{"formula": "MoIrCo₂", "sg": "Ama2", "xc": "PBEsol+DMFT", "electronic heat capacity coefficient γ [mJ/(mol K²)]": 16.220}
{"formula": "WVSe₂Te₂", "sg": "P3m1", "xc": "PBEsol+DMFT", "electronic heat capacity coefficient γ [mJ/(mol K²)]": 21.138}